Calculated properties

| Crystal | Space group | Theory | Result |
|---|---|---|---|
| Rb2FeIF6 | I4/mmm | r2SCAN+U | minimum Fe–F interatomic distance 1.89 Å; minimum I–F interatomic distance 2.11 Å; minimum Rb–F interatomic distance 3.31 Å |
| CaRhIn4 | Cmcm | r²SCAN | minimum Rh–In interatomic distance 2.65 Å; In–In nearest-neighbor distance 2.99 Å; minimum Ca–In interatomic distance 3.29 Å |
| C6H6IN | P32 | r2SCAN+rVV10 | minimum H–N interatomic distance 1.01 Å; minimum C–H interatomic distance 1.08 Å; C–C nearest-neighbor distance 1.38 Å; minimum C–N interatomic distance 1.38 Å; minimum C–I interatomic distance 2.11 Å |
| Ti5FeRh4 | P4/mmm | r²SCAN | minimum Ti–Fe interatomic distance 2.57 Å; minimum Ti–Rh interatomic distance 2.63 Å |
| Na4MnN3 | C2/c | r²SCAN | minimum Mn–N interatomic distance 1.66 Å; minimum Na–N interatomic distance 2.34 Å |
| Ca2GaIrO6 | P21/c | r²SCAN | minimum Ir–O interatomic distance 1.93 Å; minimum Ga–O interatomic distance 1.95 Å; minimum Ca–O interatomic distance 2.30 Å |
| CuMgPtO4 | Imma | r2SCAN+U | minimum Cu–O interatomic distance 1.89 Å; minimum Pt–O interatomic distance 2.01 Å; minimum Mg–O interatomic distance 2.06 Å |
| C12H18Br4 | Cc | r2SCAN+rVV10 | minimum C–H interatomic distance 1.09 Å; minimum C–Br interatomic distance 1.98 Å |
| CoPtP | F-43m | r²SCAN | minimum Co–P interatomic distance 2.36 Å; minimum Pt–P interatomic distance 2.36 Å |
| WFe4Pt | F-43m | r²SCAN | Fe–Fe nearest-neighbor distance 2.36 Å; minimum Fe–Pt interatomic distance 2.79 Å; minimum W–Fe interatomic distance 2.79 Å |
| CsGaUS4 | P21/m | r2SCAN+rVV10 | minimum Ga–S interatomic distance 2.23 Å; minimum U–S interatomic distance 2.69 Å; minimum Cs–S interatomic distance 3.35 Å |
| VS2 | P63/mmc | r2SCAN+rVV10 | minimum V–S interatomic distance 2.35 Å |
| RaSr3F8 | Pm-3m | r²SCAN | minimum Sr–F interatomic distance 2.54 Å; minimum Ra–F interatomic distance 2.68 Å |
| Sc3RuIr2 | P-3m1 | r²SCAN | minimum Sc–Ir interatomic distance 2.75 Å; minimum Sc–Ru interatomic distance 2.75 Å |
| YRuIn | P-62m | r²SCAN | minimum Ru–In interatomic distance 2.75 Å; minimum Y–Ru interatomic distance 3.01 Å |
| BaLaPt4Ge4 | Pm | r²SCAN | minimum Pt–Ge interatomic distance 2.50 Å; minimum La–Pt interatomic distance 3.19 Å; minimum Ba–Pt interatomic distance 3.30 Å |
| Ru6Al5P | Immm | r²SCAN | minimum Ru–P interatomic distance 2.47 Å; minimum Ru–Al interatomic distance 2.53 Å |
| IrVI6 | P-31m | r2SCAN+U+rVV10 | minimum Ir–I interatomic distance 2.69 Å; minimum V–I interatomic distance 2.76 Å |
| TbFe4P12 | Im-3 | r²SCAN | minimum Fe–P interatomic distance 2.23 Å; minimum Tb–P interatomic distance 2.97 Å |
| CaMg14TiO16 | Pmmm | r2SCAN+U | minimum Mg–O interatomic distance 2.01 Å; minimum Ti–O interatomic distance 2.07 Å; minimum Ca–O interatomic distance 2.14 Å |
| Mg7Ga | I4/mmm | r²SCAN | minimum Mg–Ga interatomic distance 3.05 Å; Mg–Mg nearest-neighbor distance 3.05 Å |
| SnTaO3 | C2 | r²SCAN | minimum Ta–O interatomic distance 1.92 Å; minimum Sn–O interatomic distance 2.29 Å |
| LaMnCoC2 | I-4m2 | r²SCAN | minimum Co–C interatomic distance 1.97 Å; minimum Mn–C interatomic distance 1.97 Å; minimum La–C interatomic distance 2.96 Å |
| Ba4AgTe3 | Pmmm | r2SCAN+rVV10 | minimum Ag–Ba interatomic distance 3.48 Å; minimum Ba–Te interatomic distance 3.48 Å |
| Cs3CrSe2S2 | Fmm2 | r2SCAN+rVV10 | minimum Cr–S interatomic distance 2.10 Å; minimum Cr–Se interatomic distance 2.29 Å; minimum Cs–S interatomic distance 3.37 Å |
| Na2MoO3(SeO3) | P213 | r²SCAN | minimum Se–O interatomic distance 1.71 Å; minimum Mo–O interatomic distance 1.75 Å; minimum Na–O interatomic distance 2.35 Å |
| Cs3Tl3VBr8 | R-3m | r2SCAN+U+rVV10 | minimum V–Br interatomic distance 2.71 Å; minimum Tl–Br interatomic distance 3.29 Å; minimum Cs–Br interatomic distance 3.50 Å |
| Ni12Cu3Zn | P4/mmm | r²SCAN | minimum Ni–Cu interatomic distance 2.47 Å; Ni–Ni nearest-neighbor distance 2.47 Å; minimum Ni–Zn interatomic distance 2.48 Å |
| CsTcBr6 | C2/m | r2SCAN+rVV10 | minimum Tc–Br interatomic distance 2.49 Å; minimum Cs–Br interatomic distance 3.69 Å |
| InGa2CrS6 | C2/c | r²SCAN | minimum Ga–S interatomic distance 2.25 Å; minimum Cr–S interatomic distance 2.42 Å; minimum In–S interatomic distance 2.58 Å |
| La4MgGa3 | P4/mmm | r²SCAN | minimum La–Ga interatomic distance 3.26 Å; minimum La–Mg interatomic distance 3.35 Å |
| Co2SnGe | P21/c | r²SCAN | minimum Co–Ge interatomic distance 2.32 Å; minimum Co–Sn interatomic distance 2.57 Å |